Calculated properties

- B19 TiAu martensite: PBEsol+SOC (remark: other calculations of this phase find no net moment) total magnetic moment per formula unit 0.52 μB
- BaSrSb in I4/mmm: r²SCAN+rVV10 total magnetic moment per formula unit 0.00 μB
- IrCo₂PtAl₄ in R3̄m, No. 166: HISS (remark: another spin order may be lower) total magnetic moment per formula unit 2.54 μB
- dilithium sulfide (Li₂S) in P6₃mc, No. 186: HSE total magnetic moment per formula unit 0.00 μB
- Y₅Rh₂Pt₂ in Pnma, No. 62: r²SCAN+rVV10 total magnetic moment per formula unit 0.00 μB
- AuGe₂BO₆ in C2, No. 5: r²SCAN total magnetic moment per formula unit 0.00 μB
- KTlBiF₆ in Pmmm, No. 47: r²SCAN total magnetic moment per formula unit 0.00 μB
- Mg5Ag3 in I4/mcm: r²SCAN total magnetic moment per formula unit 0.00 μB
- pyrochlore yttrium iridate: r²SCAN total magnetic moment per formula unit 2.00 μB
- RbCuMnF₆ in C2/m, No. 12: r²SCAN+U total magnetic moment per formula unit 3.00 μB
- EuAgSeF in P4/nmm: HSE total magnetic moment per formula unit 7.0 μB
- YCr₂Ga₂ in I4/mmm, No. 139: mBEEF total magnetic moment per formula unit 0.00 μB
- AgTl₂CrCl₆ in C2/m, No. 12: HSE (remark: other calculations of this phase find no net moment) total magnetic moment per formula unit 3.0 μB
- W₄GaB₄ in Immm, No. 71: GGA-PBEsol total magnetic moment per formula unit 0.00 μB
- MnFeCo3Pt3 in P4mm: SCAN (remark: another spin order may be lower) total magnetic moment per formula unit 12.85 μB
- BaAg2GaO4 in I222: r²SCAN total magnetic moment per formula unit 0.00 μB